Calculated properties

formula; space group; theory; ε″ (interband, 3 eV); ε″ (interband, 5 eV)
Rh3Si4; Pnma; r2SCAN; 16; 11